Computed values

tetragonal Ag₃O₄Sb (#91), holes
functional: HSE06+SOC
maximum power factor per unit relaxation time (PF/τ) at 300 K: 9.6 ×10¹⁰ W/(m K² s)
maximum power factor per unit relaxation time (PF/τ) at 600 K: 17 ×10¹⁰ W/(m K² s)
maximum power factor per unit relaxation time (PF/τ) at 900 K: 18 ×10¹⁰ W/(m K² s)

SiC(110) (F4̄3m)/BaSe₃(100) interface, coincidence cell 2
functional: r2SCAN+rVV10
ideal work of separation: 1.27 J/m^2
minimum distance across the interface d_min: 2.00 Å
interface dipole potential: 0.0639 eV

Mg2InUS6 (R3)
functional: r2SCAN shifted to the HSE06 gap
calculated blueshift of the absorption onset from the bandgap: 0.81 eV
energy at which direct absorption first reaches 10 per micrometre: 3.38 eV
linear absorption coefficient (direct transitions, 589 nm): 0.00 per μm
theoretical maximum power conversion efficiency of a 0.5 μm thick solar cell from direct absorption: 5.4 %

K2TlCeCl6 (P21/c)
functional: r2SCAN+U shifted to the HSE06 gap
energy at which direct absorption first reaches 1 per micrometre: 6.16 eV
calculated blueshift of the absorption onset from the bandgap: 1.37 eV
energy at which direct absorption first reaches 10 per micrometre: 7.19 eV
linear absorption coefficient (direct transitions, 589 nm): 0.00 per μm
theoretical maximum power conversion efficiency of a 0.5 μm thick solar cell from direct absorption: 0.0 %

cubic I₆MnRb₂ (#225)
functional: r2SCAN+U+rVV10
V_zz at the Rb nucleus: 0.00 ×10²¹ V/m²
V_zz at the Mn nucleus: 0.00 ×10²¹ V/m²
V_zz at the I nucleus: 45.3 ×10²¹ V/m²
I-site field-gradient asymmetry parameter: 0.00
magnitude of the I quadrupole coupling constant: 754 MHz
max. NQR freq. (I): 226 MHz

P213 PdGa(100) on Cmc21 Ge2ON2(010)
functional: r2SCAN+rVV10
remark: this method failed a lab check: work of separation
ideal work of separation: 2.00 J/m^2

rhombohedral CaCrF₆ (#166)
functional: MACE-MPA-0 (machine-learned potential)
lowest Γ-point phonon frequency excluding acoustic modes (imaginary reported as negative): -107.6 cm^-1

tetragonal Al₂SiTe (#122)
functional: PET-OMAD-S (machine-learned potential)
elastic stiffness constant C44: 34.29 GPa
Voigt-Reuss-Hill Poisson ratio ν_VRH: 0.289
longitudinal sound velocity v_l (polycrystalline): 5.163 km/s
transverse sound velocity v_t of the polycrystalline aggregate: 2.814 km/s
Debye temperature Θ_D from the average sound velocity: 315.0 K

hexagonal AlNi₂ (#189)
functional: MACE-MPA-0 (machine-learned potential)
ΔH_f: -0.4 eV/atom

orthorhombic Mo₅Ta (#65)
functional: SevenNet-l3i5 (machine-learned potential)
remark: without LO-TO splitting
top zone-centre optical mode: 214 cm^-1

HfTa3Nb2N6 (P3m1), neutral Hf vacancy, 48-atom cell
functional: HISS
electronic density of states near the Fermi level (within about 0.4 eV): 0.166 states/eV per atom

rhombohedral Ag₂Cd₃P₁₀ (#160), O on the P site, Wyckoff position 9b at (0.18, 0.82, 0.24)
functional: r2SCAN with HSE06 band edges
remark: further charges may be stable
ZPL position for hole capture by a center of charge -1: 0.81 eV
d_FC (hole capture, initial charge state -1): 0.25 eV
mean energy of the phonons coupled to hole capture by a centre of charge -1: 24 meV
lower bound to the Huang-Rhys S factor for hole capture at a centre in charge state -1: 10.3
classical NMP hole-capture barrier (initial charge state -1): 0.33 eV
E_em (radiative h⁺ capture, initial charge -1): 0.57 eV

beta-Ge₂Mo (#139)
functional: r2SCAN
bare plasma frequency ω_pl: 2.21 eV
rms band velocity at the Fermi level: 5.15 ×10⁵ m/s
product of resistivity and mean free path: 55.6 ×10⁻¹⁶ Ω m²
lowest Drude plasma frequency: 2.01 eV
highest plasma frequency ω_p in any direction: 2.57 eV
electrical resistivity times electron mean free path (ρ·λ) for transport along the best axis: 43.3 ×10⁻¹⁶ Ω m²

orthorhombic B₂CsO₆Ta (#31)
functional: r2SCAN
remark: signs depend on the cell's orientation
NLO coefficient d33: 0.63 pm/V
NLO coefficient d31: 0.20 pm/V
NLO coefficient d32: -0.18 pm/V

cubic O₆Sr₂TaW (#225)
functional: HSE06
largest sphere-integrated W moment magnitude: 1.23 μ_B

monoclinic Au₂Pd₆Pt (#12)
functional: r2SCAN
magnetic moment: 0.2 Bohr magnetons per atom

Ga2Se2S (Cm), -4.5% biaxial strain in the (100) plane
functional: r2SCAN+D3(BJ)
lowest Γ-point phonon frequency excluding acoustic modes (imaginary reported as negative): 34.47 cm^-1

Ba12MgAg5 (Immm)
functional: r2SCAN
number of electrons outside the atoms per formula unit: 0.44

monoclinic AgCuNa₄P₂ (#12)
functional: r2SCAN
nearest-neighbour Cu–P distance: 2.23 Å
nearest-neighbour Ag–P distance: 2.43 Å
nearest-neighbour Na–P distance: 2.95 Å

(110) tetragonal AlGeV₆ surface (#123)
functional: r2SCAN
surface energy per unit area: 2.3 J/m^2

V6CoNi (Pm-3), (201) surface, no spin
functional: r2SCAN
surface energy per unit area: 3.1 J/m^2

ScAlO3 perovskite (Pnma)
functional: r2SCAN
ion-clamped dielectric constant (r²SCAN): 4.11

orthorhombic CaCuGeSi₂Sr (#69)
functional: r2SCAN
reflectance at a wavelength of 450 nm: 46 %
reflectance at a wavelength of 550 nm: 42 %
reflectance at a wavelength of 633 nm: 39 %
reflectance at a wavelength of 650 nm: 38 %

orthorhombic BaCa₂O₅Rh (#71)
functional: r2SCAN
remark: may be too low, without LO-TO splitting
maximum phonon frequency: 841 cm^-1

Na3PSe4 (Pmn21)
functional: vdW-DF3-opt1
electron effective mass m*: 0.37 m_e

hexagonal Ni₂Ta (#191), using the MoNi₂ cell parameters
functional: AM05
magnetic moment: 0.0 Bohr magnetons per atom

GdYPI2 (P3m1)
functional: r2SCAN+rVV10
density of states at the Fermi level with spin-orbit coupling: 0.26 per eV per atom

α-Br₃CsPb
functional: HSE06
bulk modulus B: 20 GPa
measured: Br3CsPb (Pnma): bulk modulus 15.5 GPa

Y3PdCu2Al3 (P-62m)
functional: r2SCAN
imaginary dielectric function ε_2 (interband only) at 3 eV: 12
imaginary dielectric function ε_2 (interband only) at 5 eV: 7.7

tetragonal Mg₂SeTe (#122), Mg-site vacancy
functional: r2SCAN+rVV10 with HSE06 band edges
ε(2+/0) − E_v: 0.72 eV
E_c − ε(2+/0): 2.54 eV
ε(-/2-) − E_v: 1.94 eV
E_c − ε(-/2-): 1.33 eV

(100) C15 Co₂Ta surface (#227), Ta-terminated, with 2 Co beneath and, on the other side, terminated by 2 Co, with Ta beneath
functional: r2SCAN
averaged surface energy E_surf: 2.95 J/m^2
directionally averaged mean tensile surface stress f: 2.1 N/m

monoclinic Ag₂Na₂NpS₄ (#12)
functional: HSE06
calculated energy band gap: 2.0 eV